Task: estimate the DFT-r2SCAN result for Ag3Mo2O8 [Cmce, no. 64].
Answer: plasma frequency 0.49 eV, rms Fermi velocity 0.98 ×10⁵ m/s, resistivity times mean free path 234 ×10⁻¹⁶ Ω m², lowest plasma frequency 0.22 eV, highest plasma frequency 0.67 eV and resistivity times mean free path along best axis 147 ×10⁻¹⁶ Ω m²

Task: estimate the r2SCAN+rVV10 result for Mo3S6Se2W [P3m1, no. 156].
Answer: formation energy -0.9 eV per atom

Task: estimate the DFT-r2SCAN result for rock-salt HfN [Fm-3m].
Answer: shear modulus 164 GPa, Young's modulus 413 GPa, Poisson ratio 0.26, density 13.8 g/cm³, hydrostatic bulk modulus 284 GPa and universal anisotropy index 0.56
In experiments on it, the shear modulus is 202 GPa (cubic), the Young's modulus is 420 GPa (ceramic, 298 K, 5% porosity), the Poisson's ratio is 0.25 (cubic), the density is 14 g/cm³ (theoretical density) and the bulk modulus is 306 GPa (rock salt).

Q: What does DFT-r2SCAN give for Ag2AuY2 [I4/mmm, no. 139]?
A: The states at Fermi level with spin-orbit coupling is 0.53 per eV per atom.